Computed values

* FeP4 in C2221, conduction-band electrons: r2SCAN+SOC (remark: The undoped crystal's own electrons and holes change the coefficient by 10 μV/K or more up to 10¹⁸ per cm³ at 900 K, and the second set's often at heavier doping and lower temperature too. Those values hang on the gap, and on giving electrons and holes the same relaxation time. r2SCAN usually makes a gap too narrow. HSE06 gives these bands a gap of 1.81 eV) highest power factor over relaxation time (300 K) 24 ×10¹⁰ W/(m K² s), highest power factor over relaxation time (600 K) 62 ×10¹⁰ W/(m K² s), highest power factor over relaxation time (900 K) 86 ×10¹⁰ W/(m K² s)